crystal  symmetry  system  theory  remark  result
CoSr₂O₄  P1  -  r2SCAN+U  -  E_hull 3 meV per atom; density ρ 5.40 g cm⁻³
Y2Ni4InSn3  P-4m2  -  r2SCAN  -  unscreened plasma energy of the conduction electrons 4.71 eV; smallest principal Drude plasma energy ħω_p 4.36 eV; energy of the lowest plasmon mode 14.39 eV; plasmonic quality factor −ε1/ε2 at 633 nm 0.24; αs (opaque sample) 43 %; visible light transmittance of a 10 nm film 39 %
Rh₄FeGe₂  R-3m  -  r2SCAN  -  optical dielectric constant (real part, 633 nm) 5.3; imaginary dielectric function ε2(633 nm) 27
Al₃NiLuLa₂Ge₂  Amm2  -  PBEsol  -  formation energy -0.7 eV per atom
CuTi₂Ge  P4/mmm  -  LDA  -  near-Fermi-level density of states (DOS, window half-width ≈ 0.2 eV) 0.974 states/eV per atom; Fermi velocity averaged over the Fermi surface 2.725 10⁵ m/s
Ir₃CoSc₂Si₄  P-4m2  -  r2SCAN  -  Bader volume averaged over Sc sites 11.0 Å3; Bader volume averaged over Co sites 13.2 Å3; Bader volume averaged over Ir sites 25.6 Å3; Bader volume averaged over Si sites 10.2 Å3
PdZr₄N₂  Cmcm  -  r2SCAN  -  C11 324 GPa; C12 137 GPa; C13 111 GPa; C22 303 GPa; C23 120 GPa; C33 309 GPa
Sr2Ag15Zn2  R-3m  -  r2SCAN  -  silver 4d occupation number per atom 9.9; Ag 4d-band center vs. EF (occupied states) -4.89 eV; zinc 3d occupation number per atom 10; Zn 3d-band center vs. EF (occupied states) -7.54 eV
AgMgBa(001) surface  Pnma  slab thickness = 13.5 Å  HSE06  -  WF 2.3 eV
Im-3m Li(111) on Fm-3m YH2(111)  -  -  r2SCAN+rVV10  -  work of separation 0.898 J/m^2; shortest distance across the interface 1.78 angstrom; ΔΦ (Li relative to YH₂) -0.0128 eV
AlIn₄N₅  R3m  -1.5% axial strain in the [1-100] direction  rev-vdW-DF2  -  calculated band-gap energy 0.0 eV
TiTaSi₂  R-3m  -  r2SCAN  -  calculated band-gap energy 0.0 eV
Pd₃Se  Cmcm  -  r2SCAN  -  density of states at the Fermi level 0.26 per eV per atom
BaCaTe4  P4/nbm  Sb on Te's site  r2SCAN+rVV10 with HSE06 band edges  -  (0/1−) thermodynamic transition level above the valence band edge 0.03 eV; (0/1−) thermodynamic transition level below the conduction band edge 0.82 eV
Al₃Au₄MgSr₂  P-4m2  -  r2SCAN  -  TCR at 300 K 0.35 % per K; 77 K resistivity 6.9 μΩ cm; electrical resistivity ρ at 300 K of a 8 nm wire oriented along the most favourable of the three axes 43 μΩ cm; current-weighted average electron MFP ⟨ℓ⟩ at 300 K 4.6 nm; transport relaxation time τtr (Drude model, 300 K) 6.4 fs; electronic part of the thermal conductivity at 300 K derived from the electrical resistivity via the W–F law 22 W/mK
MgBaTe₂  R3m  -  PBEsol  without LO-TO splitting  highest phonon wavenumber at q = 0 (without LO–TO splitting) 221 cm^-1
AgLa₂P₂O  C2/m  -  HSE06 + spin-orbit coupling  -  intrinsic conductivity per relaxation time σ/τ at 300 K along the least conductive axis 1.1e-05 ×10¹⁸ per Ω m s; intrinsic conductivity per relaxation time σ/τ at 600 K along the least conductive axis 0.0063 ×10¹⁸ per Ω m s; intrinsic conductivity per relaxation time σ/τ at 900 K along the least conductive axis 0.060 ×10¹⁸ per Ω m s
TaNbMoAu  F-43m  -  WC  -  formation energy 0.1 eV per atom
V2AlN  P63/mmc  -  PBEsol  -  density ρ 5.20 g cm⁻³; decomposition energy (negative if stable) 2 meV per atom; DOS(EF) 0.61 per eV per atom
Sn₄SbSe₇  Cm  -  r2SCAN+rVV10  -  shortest Sn–Se bond length 2.66 angstrom; shortest Sb–Se bond length 2.67 angstrom
a-SiC₀.₂₇N₀.₀₈₁ (2.515 g/cm3)  -  -  r2SCAN  a learned potential made the glass  static relative permittivity εr 18.074
Ba2SrY2Cu2PtO10  C2/m  -  r2SCAN  -  average on-site force constant of Ba 99 N/m; average on-site force constant of Sr 104 N/m; average on-site force constant of Y 238 N/m; average on-site force constant of Cu 214 N/m; average on-site force constant of Pt 700 N/m; average on-site force constant of O 166 N/m
Pca21 HfO2(110) on Cmcm SnSe(111)  -  -  r2SCAN+rVV10  -  work of separation 1.47 J/m^2; shortest distance across the interface 2.17 angstrom; interface dipole Δ -1.24 eV
AuZr₂Sb₃  P-4m2  -  r2SCAN+rVV10  -  compression modulus 90 GPa
NiNbP₂(100) surface  Pnma  top layer P, then P and NbNi  r2SCAN  -  specific surface energy 1.8 J/m^2
RuMnV₄  P4/mmm  +4.5% [100]/[001] shear strain  PBEsol  -  near-Fermi-level density of states (DOS, window half-width ≈ 0.2 eV) 0.618 states/eV per atom; E(ε) − E(0) 7.621 meV per atom; shear stress component 4.399 GPa
Ru₃ThB₂  P6/mmm  -  r2SCAN  -  450 nm reflectance 45 %; 550 nm reflectance 50 %; 633 nm reflectance 47 %; 650 nm reflectance 46 %
C₃H₉BrSn  P2₁/m  -  HSE06+D3  -  calculated minimum vertical band gap 5.724 eV
BeZn₃S₄  I-42m  wavelength: 355, thickness: 2000, diameter: 50, bias: 3, gap: HSE06, bands: semilocal  a photodiode's simulation (drift-diffusion, with HSE06's gap and AMSET on r2SCAN's bands)  -  QE at 355 nm 0.00 %; bandwidth-efficiency product 0.00 GHz
AgPd₃  Imm2  -  r2SCAN  -  resistivity × MFP, worst axis 11.4 ×10⁻¹⁶ Ω m²; transport spin polarization 10 %
TlHg2PuBr8  P-1  -  r2SCAN+rVV10  -  E_hull 72 meV per atom; E_coh 2.63 eV per atom; density ρ 6.06 g cm⁻³; formation energy per atom including spin-orbit coupling -0.990 eV per atom
edgarbaileyite (Hg₆Si₂O₇)  -  -  r2SCAN  -  DOS effective mass md* of the conduction band 1.3 m0; Nc at 300 K 3.9e+19 per cm³; energy offset of the second conduction band from the first 0.81 eV; effective mass (holes) 0.89 m0; hole density-of-states effective mass 2.7 m0; effective density of states at the valence band edge at 300 K 1.1e+20 per cm³